Simulation summary

| crystal | space group | case | method | result |
|---|---|---|---|---|
| ordered Hg0.25Cd0.75Te | P-4m2 | neutral vacant Te site, site 2g at 0 0.5 0.13, Te-rich | r2SCAN+rVV10 | unrelaxed formation energy 3.18 eV; change of net moment 0.0 μB |
| RbBF4 | Pnma | neutral vacant Rb site, Rb-rich | DFT (r2SCAN) | unrelaxed formation energy 8.54 eV; change of net moment 1 μB |
| InNbO4 | P2/c | neutral vacant In site, In-rich | DFT (r2SCAN) | unrelaxed formation energy 11.32 eV; change of net moment 1 μB |
| NbSn2 | Fddd | neutral vacant Sn site, site 16g at 0.12 0.12 0.54, Sn-rich | DFT (r2SCAN) | unrelaxed formation energy 2.56 eV; change of net moment 0.0 μB |
| Ba8Rh2Au3 | C2/m | neutral vacant Ba site, site 4i at 0.37 0 0.28, Ba-rich | DFT (r2SCAN) | unrelaxed formation energy 2.04 eV |
| wurtzite MnSe | - | neutral vacant Mn site, Mn-rich | DFT (r2SCAN) | unrelaxed formation energy 3.79 eV; change of net moment 3 μB |
| YTiSi | P4/nmm | neutral vacant Si site, Si-rich | DFT (r2SCAN) | unrelaxed formation energy 3.38 eV; change of net moment -0.8 μB |
| Ti8ON7 | Fm-3m | neutral vacant N site, site 24d at 0 0.25 0.25, N-rich | DFT (r2SCAN) | unrelaxed formation energy 3.44 eV; change of net moment 0.0 μB |
| ZnPt3O6 | Cmmm | neutral O vacancy, site 8p at 0.21 0.37 0, O-rich | DFT (r2SCAN) | unrelaxed formation energy 3.35 eV; change of net moment 0.0 μB |
| SrRh2As2 | I4/mmm | neutral vacant As site, As-rich | DFT (r2SCAN) | unrelaxed formation energy 2.12 eV; change of net moment 0.0 μB |
| Mn2VGa | Fm-3m | neutral vacant Ga site, Ga-rich | DFT (r2SCAN) | unrelaxed formation energy 3.20 eV |
| Cr2N | P-31m | neutral Cr vacancy, Cr-rich | DFT (r2SCAN) | unrelaxed formation energy 1.26 eV; change of net moment 3.1 μB |
| TiFeRuGe | F-43m | neutral vacant Ru site, Ru-rich | DFT (r2SCAN) | unrelaxed formation energy 1.68 eV; change of net moment 0.0 μB |
| orthorhombic Sc2W3O12 | - | neutral vacant O site, site 8d at 0.03 0.32 0.42, O-rich | DFT (r2SCAN) | unrelaxed formation energy 5.98 eV; change of net moment 0.0 μB |
| orthorhombic SrSnO3 | Pnma | neutral vacant Sr site, Sr-rich | DFT (r2SCAN) | unrelaxed formation energy 11.08 eV; change of net moment 1.8 μB |
| Ca5Pd2 | C2/c | neutral vacant Ca site, site 8f at 0.22 0.08 0.32, Ca-rich | DFT (r2SCAN) | unrelaxed formation energy 1.82 eV; change of net moment 0.0 μB |
| Mg4Pt15Sb | P4/mmm | neutral vacant Mg site, site 2g at 0 0 0.4, Mg-rich | DFT (r2SCAN) | unrelaxed formation energy 3.42 eV; change of net moment 0.0 μB |
| 2H-SnS2 | P-3m1 | neutral vacant S site, S-rich | r2SCAN+rVV10 | unrelaxed formation energy 2.68 eV; change of net moment 0.0 μB |
| Tc2MnBe16 | R3m | neutral vacant Mn site, Mn-rich | DFT (r2SCAN) | unrelaxed formation energy 1.74 eV; change of net moment 2.4 μB |
| BaZrF6 | P21/c | neutral F vacancy, site 4e at 0.43 0.6 0.86, F-rich | DFT (r2SCAN) | unrelaxed formation energy 6.38 eV; change of net moment 1 μB |
| Tl3Pm2ErTe6 | C2/m | neutral vacant Te site, site 8j at 0.23 0.34 0.72, Te-rich | r2SCAN+rVV10 | unrelaxed formation energy 4.16 eV; change of net moment without 4f moments 0.0 μB |
| Ti3Cu4 | I4/mmm | neutral vacant Cu site, site 4e at 0 0 0.43, Cu-rich | DFT (r2SCAN) | unrelaxed formation energy 1.54 eV; change of net moment 0.3 μB |
| Ba3InRu2O9 | P63/mmc | neutral O vacancy, site 6h at 0.51 0.02 0.25, O-rich | DFT (r2SCAN) | unrelaxed formation energy 3.96 eV |
| Sr2CaBN3 | P4/mmm | neutral vacant N site, site 1a at 0 0 0, N-rich | DFT (r2SCAN) | unrelaxed formation energy 3.42 eV |
| Cu2ZnSiS4 | Pmn21 | neutral vacant S site, site 2a at 0 0.68 0.34, S-rich | DFT (r2SCAN) | unrelaxed formation energy 3.91 eV; change of net moment 0.0 μB |
| InGeSe3 | P-31m | neutral Se vacancy, Se-rich | r2SCAN+rVV10 | unrelaxed formation energy 2.41 eV; change of net moment 0.0 μB |
| CdAl4As4S | R3m | neutral vacant Cd site, Cd-rich | DFT (r2SCAN) | unrelaxed formation energy 3.35 eV |
| ZrOsP | P-62m | neutral vacant P site, site 1a at 0 0 0, P-rich | DFT (r2SCAN) | unrelaxed formation energy 2.37 eV; change of net moment 0.0 μB |
| Rh2(SO4)3 | R-3 | neutral vacant S site, S-rich | DFT (r2SCAN) | unrelaxed formation energy 11.27 eV; change of net moment 0.0 μB |
| Y3Pt4Ge6 | P21/m | neutral vacant Pt site, site 2e at 0.65 0.25 0.6, Pt-rich | DFT (r2SCAN) | unrelaxed formation energy 2.56 eV; change of net moment 0.0 μB |
| monoclinic SrNb2O6 | - | neutral vacant Nb site, site 4e at 0.48 0.03 0.36, Nb-rich | DFT (r2SCAN) | unrelaxed formation energy 19.24 eV; change of net moment 1 μB |
| OsSbSe | P21/c | neutral Sb vacancy, Sb-rich | DFT (r2SCAN) | unrelaxed formation energy 4.46 eV; change of net moment 1 μB |